Calculated properties

Mn5Sb4 (I4/m) | DFT-r2SCAN | energy above the convex hull: 68 meV/atom | cohesive energy per atom: 3.07 eV per atom | density of states at the Fermi level: 0.31 per eV per atom | Sommerfeld constant without mass enhancement: 6.48 mJ/(mol K²) | crystallographic density D_x: 6.25 g/cm³ | energy of formation including the spin-orbit interaction: -0.144 eV per atom
Zr2Pt3Al5 (Cmc21) | DFT-r2SCAN | energy above the convex hull: 14 meV/atom | cohesive energy per atom: 5.68 eV per atom | density of states at the Fermi level: 0.37 per eV per atom | Sommerfeld constant without mass enhancement: 8.6 mJ/(mol K²) | crystallographic density D_x: 8.86 g/cm³ | energy of formation including the spin-orbit interaction: -1.039 eV per atom
HfIr6Mg5 (Cmmm) | DFT-r2SCAN | energy above the convex hull: 34 meV/atom | cohesive energy per atom: 5.34 eV per atom | density of states at the Fermi level: 0.34 per eV per atom | Sommerfeld constant without mass enhancement: 9.7 mJ/(mol K²) | crystallographic density D_x: 13.27 g/cm³ | energy of formation including the spin-orbit interaction: -0.518 eV per atom
In5Mg8Ni (I-4) | DFT-r2SCAN | energy above the convex hull: 89 meV/atom | cohesive energy per atom: 2.23 eV per atom | density of states at the Fermi level: 0.31 per eV per atom | Sommerfeld constant without mass enhancement: 10.4 mJ/(mol K²) | crystallographic density D_x: 4.36 g/cm³